Computed values

Hf5FeCo4 [P4/mmm] by DFT (r2SCAN) => Hf 5d orbital occupancy per atom 3.2, occupied Hf 5d band center relative to the Fermi level -2.54 eV, Fe 3d orbital occupancy per atom 6.9, occupied Fe 3d band center relative to the Fermi level -1.56 eV, Co 3d orbital occupancy per atom 7.8, occupied Co 3d band center relative to the Fermi level -2.45 eV
C18H34CoN4O14 [P-1] by hybrid DFT (HSE06) => calculated electronic band gap 4.10 eV
F8 Si1 Sr2 [C2/m], +3% uniaxial strain along [001], other dimensions held by hybrid DFT (HSE06) => calculated electronic band gap 8.73 eV
tin(II) bromide [C2/m], at 2 GPa by r2SCAN+rVV10 => lattice constant a 12.69 angstrom, b 4.221 angstrom, c-axis lattice parameter 9.752 angstrom, calculated density 5.319 g cm⁻³, mean nearest-neighbor separation 2.869 angstrom, min. Sn–1NN distance 2.797 angstrom [experiment: SnBr2 (Pnma) at ambient pressure: density = 4.923 g/cm³]
Al6 Fe5 Ni1 (0 1 0) [Cmmm], 12.1 Å film by DFT (PBEsol) => mean nearest-neighbor separation 2.436 angstrom, film thickness (nucleus to nucleus) 10.52 angstrom, smallest interatomic separation 2.402 angstrom
As2 B1 K3 [C2/c], point defect Fe_{K}, site 8f at 0.2 0.45 0.98, in the growth that favours it most by r2SCAN+rVV10 with HSE06 band edges => E_f(q = +2, EF = E_VBM) 2.98 eV, E_f(q = +1, EF = E_VBM) 2.68 eV, E_f(q = 0, EF = E_VBM) 3.09 eV, E_f(q = -1, EF = E_VBM) 4.90 eV
VGaO2, (11-20) film, about 8 Å thick (on the ordered crystal's own axes), with In for the outermost Ga by hybrid DFT (HSE06) (remark: doubtful: this k-mesh is coarse for a metal) => WF 3.76 eV
Si4 Sr2 Y1 Zn4 [Immm] by DFT (r2SCAN) => mean atomic volume 20.2 Å³ per atom
Ag1 Cr1 Hf1 [P4/nmm], on the lattice of HfNbAg by DFT (r2SCAN) => lowest Γ-point phonon frequency excluding acoustic modes (imaginary reported as negative) -63.75 cm⁻¹
Ba6SbI3Br2 [C2/m] by r2SCAN+rVV10 => N(EF) with SOC 0.53 per eV per atom
beta-platinum dioxide, point defect Cu_{i} by DFT (r2SCAN) => change in cell volume induced by one extra copper atom 15.5 Å³, Δμ_tot of the cell upon incorporation of a single Cu atom 0.60 μ_B
Fe1 Rb3 S3 [P2_1/c] by r2SCAN+rVV10 and HSE06 => electronic contribution to the dielectric constant 3.69, ionic contribution to the dielectric constant 5.53, refraction index 1.92, Δn 0.121, normal-incidence reflectivity from ε∞ 0.100, electronic polarizability αe 23.4 Å³ per formula unit
Ag1 Sc3 [Immm] by DFT (r2SCAN) => CIE L* 77, a* (CIELAB colour) -2, yellowness (b*) 6, chroma (C*ab) 6
Cmcm CaSO4 (100)/I4_1/amd ScVO4 (100) stack by r2SCAN+rVV10 => ideal work of separation (W_sep) 1.17 J/m², shortest film–substrate distance 2.29 angstrom, interface dipole potential -0.341 eV
NaClO4·2H2O [P-1] by r2SCAN+rVV10 and r2SCAN => Frohlich constant for electrons 3.73, electron polaron binding energy Ep 193 meV, effective mass of the electron polaron 1.3 m0, hole–LO-phonon Fröhlich coupling αh 18.0, effective LO phonon energy ħω_LO 49 meV
Pm-3m LiTl(111) on I4mm Pb2ZrTiO6(110) [perovskite (100)] by r2SCAN+rVV10 => shortest film–substrate distance 1.97 angstrom
Ce3 I3 Ir1 [I4_132] by DFT (r2SCAN) => mean atomic volume 35.6 Å³ per atom
RbNa2SbS4 [I-42m] by r2SCAN+rVV10 shifted to the HSE06 gap => direct absorption onset at α = 1 μm⁻¹ 3.76 eV, calculated onset–gap separation (E_onset − E_gap) 0.25 eV, direct absorption onset at α = 10 μm⁻¹ 4.01 eV, direct-transition absorption coefficient α(589 nm) 0.00 per μm, ideal PCE at 0.5 μm absorber thickness (direct transitions only) 0.4 %
Hf5 Ru4 Zn1 [P4/mmm] by DFT (r2SCAN) => Hf 5d partial density of states at the Fermi level per eV per Hf atom 0.17, Ru 4d partial density of states at the Fermi level per eV per Ru atom 0.084, Zn 3d partial density of states at the Fermi level per eV per Zn atom 0.004
Ca3Mn2CmO8 [P4mm] by r2SCAN+U => mean Bader charge on calcium atoms 1.59 e, mean Bader charge on manganese atoms 1.90 e, average Bader charge of Cm 2.07 e, mean Bader charge on oxygen atoms -1.33 e
C1 Cl1 La2 N3 [Cmmm], at 600 K by DFT (r2SCAN) => third-order force as a percentage of the second-order force for classical thermal displacements 21
ScTiSnN [P-3m1], O substituting for N (next to 6 Ti), 1 in 8 by hybrid DFT (HSE06) => density of states N(E) averaged over approximately EF ± 0.4 eV 0.376 states/eV per atom
Cu2 O3 Pb1 [Cmme] by DFT (r2SCAN) => calculated density 8.24 g cm⁻³, E_compound − E_competing phases 33 meV per atom, atomisation energy per atom 4.08 eV per atom
BaPt4Sn12 [Im-3] by DFT (r2SCAN) => mean atoms-in-molecules (AIM) basin volume for Ba 27.0 Å³, mean atoms-in-molecules (AIM) basin volume for Pt 25.5 Å³, mean atoms-in-molecules (AIM) basin volume for Sn 25.1 Å³
Ca2MgIr4Ga3 [P-4m2] by DFT (r2SCAN) => Ir 5d orbital occupancy per atom 8.4, occupied Ir 5d band center relative to the Fermi level -2.14 eV, Ga 4s orbital occupancy per atom 1.3, occupied Ga 4s band center relative to the Fermi level -6.90 eV, Ga 4p orbital occupancy per atom 2.4, occupied Ga 4p band center relative to the Fermi level -3.21 eV
cadmium diarsenide [I4_122], point defect Sr_{Cd}, 1 in 16 by hybrid DFT (HSE06) => substitution energy E_sub -1.53 eV
MgGaAlTe2Se2 [P1] by r2SCAN and r2SCAN+rVV10 (remark: signs depend on the cell's orientation) => electronic contribution to the electro-optic coefficient r41 -3.27 pm/V, electronic contribution to the electro-optic coefficient r52 -3.32 pm/V, electronic contribution to the electro-optic coefficient r63 -3.49 pm/V, electronic contribution to the electro-optic coefficient r43 -1.19 pm/V, electronic contribution to the electro-optic coefficient r22 -1.12 pm/V, electronic contribution to the electro-optic coefficient r32 -1.10 pm/V
Ag2 Ga1 Mg6 [P-3m1] by OFR2 (remark: doubtful) => density of states N(E) averaged over approximately EF ± 0.4 eV 0.288 states/eV per atom
yttrium scandate [Ibca], point defect Y_{Sc}, site 8c at 0.46 0 0.25 by r2SCAN with HSE06 band edges (remark: further charges may be stable) => no. of unpaired electrons for defect charge 0 0.00, no. of unpaired electrons for defect charge -1 1
C21H14ClFO2 [P-1] by r2SCAN+rVV10 => minimum C–H interatomic distance 1.08 angstrom, minimum C–O interatomic distance 1.24 angstrom, minimum C–F interatomic distance 1.34 angstrom, NN C–C separation 1.35 angstrom, minimum C–Cl interatomic distance 1.73 angstrom
Bi1 Lu1 S3 [Pnma] by hybrid DFT (HSE06) => formation energy from the elements -1.27 eV per atom
Ge1 Si3 [P-4m2] by DFT (r2SCAN) => lattice thermal conductivity κa at 300 K from r2SCAN BTE calculations 92.48 W m⁻¹ K⁻¹, b-axis lattice thermal conductivity at 300 K from the Boltzmann transport equation with r2SCAN 92.48 W m⁻¹ K⁻¹, κL along c at 300 K (r2SCAN-BTE) 69.92 W m⁻¹ K⁻¹, cutoff MFP giving half of the total lattice thermal conductivity at 300 K by the BTE with the r2SCAN meta-GGA 1210.4 nm, κL (avg., isotopically pure, 300 K, r2SCAN-BTE) 95.29 W m⁻¹ K⁻¹, four-phonon (4ph) share of scattering among the phonons responsible for heat transport at 300 K from the Peierls–Boltzmann equation in r2SCAN 6.0 % [experiment: Si0.75Ge0.25 (alloy, amorphous): thermal conductivity = 0.76 W/(m K) (298 K, sputtered film, out-of-plane), thermal conductivity = 0.76 W/(m K) (film, differential 3-omega)]